DFT results

CdSn2F6·6H2O (P-1)
functional: r2SCAN+rVV10
energy above the convex hull: 0.0 meV/atom
atomisation energy per atom: 3.71 eV per atom
ρ: 3.19 g/cm^3
SOC-corrected formation energy: -1.532 eV per atom